Calculated properties

When a film of rhombohedral InSe(0001) on hexagonal BaAl$_{2}$O$_{4}$(0001) is calculated with r2SCAN+rVV10, the work of interfacial separation is 0.33 J/m2, the shortest film–substrate distance is 2.89 Å and the potential step due to the interface dipole is -0.42 eV. We ran r2SCAN on BaSrZr2O6 [P4/mmm] and found that its Sr NQCC (absolute value) is 1.40 MHz, its highest pure quadrupole resonance frequency of strontium is 0.233 MHz, its principal component of the electric field gradient at the zirconium site is -0.06 ×10²¹ V/m², its Zr quadrupolar asymmetry parameter η$_{Q}$ is 0.00, its Zr NQCC (absolute value) is 0.257 MHz and its highest pure quadrupole resonance frequency of zirconium is 0.077 MHz.